PBE+U gives Fe₃LuB₄O₁₂ (R32, No. 155) a unit cell volume (hexagonal axes, 60 atoms) of 606.6 Å³. r²SCAN predicts that Li₃PS₄ (Pmn2₁, No. 31) has a conventional cell volume of 314.7 Å³, a number of formula units Z of 2 and a volume per atom of 19.67 Å³. r2SCAN0 predicts that Sr7Pt7GaAlF48 (P1) has a conventional cell volume of 954.2 Å³, a number of formula units Z of 1 and a volume per atom of 14.91 Å³. GGA-PBEsol predicts that GaPd₂AlSr (I4̄m2, No. 119) has a unit cell volume (10 atoms) of 197.3 Å³ and a volume per atom of 19.73 Å³. r2SCAN+rVV10 gives K2NiF4-type MgRb₂F₄ (I4/mmm, No. 139) a unit cell volume of 222.0 Å³, a number of formula units Z of 2 and a volume per atom of 15.86 Å³. r²SCAN gives Ba3V2Se8 (I-43d) a conventional cell volume (104 atoms) of 3408 Å³. GFN1-xTB (tight binding) predicts that Ge₁₁C (P3m1, No. 156) has a unit-cell volume of 268.9 Å³ and a number of atoms in the cell of 12. r²SCAN predicts that VTiAs₂ (P3̄m1, No. 164) has a cell volume V of 69.04 Å³ and a number of formula units Z of 1. PET-OMat-S (machine-learned potential) predicts that V9S8 (P1) has a cell volume (17 atoms) of 255.1 Å³. r²SCAN predicts that Hg₃CdTe₄ (Pmn2₁, No. 31) has a unit-cell volume of 568.9 Å³ and a number of atoms in the cell of 16. HSE06 predicts that In₃GaAs₄ (P2/m, No. 10) has a volume of the conventional unit cell of 178.0 Å³, a number of atoms in the cell of 8 and a volume per atom of 22.25 Å³. r²SCAN predicts that YScAg2Sn2 (P3m1) has a volume of the conventional unit cell (Z = 1) of 135.8 Å³.